First-principles data

Ag2P7 [C2/m] / DFT (r2SCAN) / formation energy per atom -0.06 eV per atom
PdAu6Zn5 [Cmmm] / DFT (r2SCAN) / plasma frequency 7.12 eV / root mean square (RMS) electron velocity on the Fermi surface 10.3 ×10⁵ m/s / bulk resistivity × electron mean free path 10.4 ×10⁻¹⁶ Ω m² / min. plasma freq. 6.91 eV / largest principal value of ωp 7.44 eV / best-axis ρλ 9.72 ×10⁻¹⁶ Ω m²
Sc4Ir3Zn [R-3m], (10-11) surface plane, a half layer of Zn termination above Sc / DFT (r2SCAN) / work function Φ 3.37 eV
LiFeCl6 [P-1] / optPBE-vdW / magnetic moment per atom 0.00 μB per atom